DFT results

Within DFT-r2SCAN, LiBa2OsN4 (space group P21/m) is found to have a DOS at the Fermi level (SOC included) of 0.29 per eV per atom.